DFT-r2SCAN run on tetragonal ErTiSi (No. 129) finished: bulk modulus B = 98 GPa
DFT-r2SCAN run on orthorhombic ScHf2Rh2 (No. 63) finished: mean Sc Bader volume = 10.9 Å^3, mean Hf Bader volume = 16.4 Å^3, mean Rh Bader volume = 23.2 Å^3
r2SCAN+rVV10 run on trigonal MgHgNpI6 (No. 149) finished: magnitude of the Np spin magnetic moment with spin-orbit coupling = 3.06 Bohr magnetons
DFT-r2SCAN run on tetragonal CoAgZn6 (No. 123) finished: Co local moment = 1.49 Bohr magnetons
DFT-HSE06 run on chalcopyrite CuGaS2 finished: wavenumber of the lowest-lying optical phonon at the Brillouin zone centre (negative if imaginary) = 80.30 cm-1
r2SCAN+rVV10 run on monoclinic Sc5MgSb6 (No. 12) finished: magnesium electric field gradient (Vzz) = 0.04 ×10²¹ V/m²
DFT-r2SCAN run on rhombohedral YSc2N (No. 166) finished: shear modulus G = 36.5 GPa, Young's modulus E = 94.6 GPa, Poisson coefficient = 0.30, ρ_calc = 4.03 g/cm³, incompressibility K = 76.4 GPa, universal anisotropy index A^U = 2.4
DFT-HSE06 run on K6OTe2 (Fm-3m) finished: calculated Eg = 2.21 eV